Simulation summary

[HSEsol+SOC] lanthanum rhodium telluride La3RhTe2 (space group I4/mmm): conventional cell volume (Z = 2) = 371.3 Å³, volume per atom = 30.94 Å³
[PET-OMat-S (machine-learned potential)] SrEuSi3Ge (space group Imm2): conventional cell volume (Z = 2) = 272.2 Å³, volume per atom = 22.68 Å³
[LAK] Ag4PdNiSn2 (space group Pm): conventional cell volume (8 atoms) = 150.2 Å³, volume per atom = 18.77 Å³
[rev-vdW-DF2] 2-MnP4: conventional cell volume (Z = 2) = 145.6 Å³
[r2SCAN meta-GGA] sodium copper manganese telluride NaCuMnTe2 (space group P3m1): conventional cell volume = 128.3 Å³, number of formula units Z = 1
[PET-MAD-S 1.6+D3(BJ) (machine-learned potential)] francium selenide Fr2Se3 (space group Cmc21): conventional cell volume (Z = 4) = 784.7 Å³
[r2SCAN meta-GGA] NaTl3Os2O9 (space group Cmcm): conventional cell volume (Z = 4) = 923.4 Å³
[HSE06 hybrid DFT] MgSb4O8 (space group P-1): conventional cell volume (Z = 1) = 187.1 Å³
[MACE-MPA-0 (machine-learned potential)] AlPO4 (space group P21): conventional cell volume (12 atoms) = 196.4 Å³
[r2SCAN meta-GGA] thulium iron silicide TmFe4Si2 (space group Pnnm): conventional cell volume = 194.9 Å³, number of atoms in the cell = 14
[DFT (PBEsol)] L11 NiCu: conventional cell volume (hexagonal axes) = 64.98 Å³, number of formula units Z = 3
[r2SCAN meta-GGA] GdHf3Ti7PO24 (space group P1): conventional cell volume (Z = 1) = 408.6 Å³
[DFT (PBEsol)] V3CN2 (space group C2/m): conventional cell volume = 205.1 Å³, number of atoms in the cell = 24
[DFT (PBEsol)] Sn3Be2Se4Te (space group R3m): conventional cell volume (hexagonal axes) = 811.6 Å³, number of atoms in the cell = 30
[rSCAN] InGa3As4 (space group Cm): conventional cell volume = 387.1 Å³, number of formula units Z = 2
[DFT (PBEsol)] GaAl2B2As5 (space group R3m): conventional cell volume (hexagonal axes, 30 atoms) = 570.5 Å³